Simulation summary

| formula | space group | system | method | remark | result |
|---|---|---|---|---|---|
| Ag2TmHoTe4 | Cmm2 | - | r2SCAN+rVV10 | 4f levels left out | calculated band-gap energy 1.0 eV |
| Mn3Fe3Pt2Ni4 | P2/m | - | r2SCAN meta-GGA | - | mean density of states in a window of roughly ±0.4 eV centred on E_F 0.571 states/eV per atom; spin polarisation near the Fermi level -46.02 %; largest local magnetic moment (spin contribution) 3.690 μ_B |
| Mn9Mo2Hf | Cm | - | r2SCAN meta-GGA | metallic, and in good metals electrons carry most of the heat | ratio of bulk to shear moduli (K/G) 1.07; longitudinal sound velocity 4.86 km s⁻¹; shear sound velocity 3.14 km s⁻¹; average speed of sound 3.44 km s⁻¹; Debye temperature θ_D 426 K; κ_min 1.1 W m⁻¹ K⁻¹ |
| B5H9 | I4mm | - | r2SCAN+rVV10 | - | m_e* in the ab plane 0.82 m_e; electron effective mass m_e* along the c direction 4.3 m_e |
| PtBaF6 | R-3m | electron transport | HSE06+SOC | - | Seebeck coefficient at 900 K and a carrier concentration of 1e+18 cm⁻³ -861 μV/K; Seebeck coefficient at 900 K and a carrier concentration of 1e+19 cm⁻³ -663 μV/K; Seebeck coefficient at 900 K and a carrier concentration of 1e+20 cm⁻³ -465 μV/K; Seebeck coefficient at 900 K and a carrier concentration of 1e+21 cm⁻³ -266 μV/K |
| ZnSrAs2 | I4/mmm | - | r2SCAN meta-GGA | - | atomic volume 23 Å^3/atom |
| ZrInTlSe3 | P2_1/m | - | r2SCAN+rVV10 | - | nearest-neighbour bond length d(Zr–Se) 2.62 Å; nearest-neighbour bond length d(In–Se) 2.82 Å; nearest-neighbour bond length d(Tl–Se) 3.28 Å |
| InY3Rb4O8 | R-3m | - | r2SCAN meta-GGA | - | m* of holes parallel to the (001) plane 2.5 m_e; effective hole mass along the crystallographic c axis 3.9 m_e |
| 14H polytype of PbI2 | - | two-dimensional crystal, 2 layers | HISS | - | surface ionization potential (IP) 7.1 eV |
| La2LiRbS4 | Cmcm | - | r2SCAN+SOC | - | valence-band spin splitting 0.00 meV; valence-band spin-splitting constant 0.00 eV Å; conduction-band spin splitting 0.00 meV; conduction-band spin-splitting constant α 0.00 eV Å |
| Na2LiBiBr6 | R3 | - | r2SCAN shifted to the HSE06 gap+SOC | - | E_onset (direct absorption, α = 1/μm) 3.32 eV; calculated absorption onset relative to the band gap 0.04 eV; E_onset (direct absorption, α = 10/μm) 3.32 eV; α_direct at λ = 589 nm 0.00 per μm; ideal solar cell efficiency for a 0.5 μm thick absorber with direct absorption only 2.1 % |
| CuScSeS | C2/m | - | r2SCAN+SOC | The undoped crystal's own electrons and holes change the coefficient by 10 μV/K or more up to 10¹⁸ per cm³ at 900 K, and the second set's often at heavier doping and lower temperature too. Those values hang on the gap, and on giving electrons and holes the same relaxation time. r2SCAN usually makes a gap too narrow. HSE06 gives these bands a gap of 1.63 eV | thermoelectric power of the undoped crystal along its lowest-resistivity direction at 600 K 395 μV/K; thermoelectric power of the undoped crystal along its lowest-resistivity direction at 900 K 186 μV/K; S (undoped, second-best conducting axis, 600 K) -106 μV/K; S (undoped, second-best conducting axis, 900 K) -111 μV/K; undoped Seebeck coefficient along the third-best conducting direction at 600 K 447 μV/K; undoped Seebeck coefficient along the third-best conducting direction at 900 K 389 μV/K |
| MoV2TiO6 | R3 | - | HSE06 hybrid DFT | - | calculated E_g (direct) 1.86 eV |
| UBe2RbCl8 | R-3 | - | r2SCAN+U | - | ΔE_hull 48 meV atom⁻¹; ρ 3.29 g/cc |
| CrPTeS3 | C2/m | - | r2SCAN+rVV10 | - | magnetic moment 0.0 μ_B/atom |
| AuAl2 (111)–ML MoSi2N4 interface | - | - | r2SCAN+rVV10 | - | ideal work of separation (unrelaxed) 0.318 J m⁻²; monolayer–substrate separation 3.284 Å; WF of the contact 4.345 eV; ΔE_vac on adding the sheet -0.479 eV |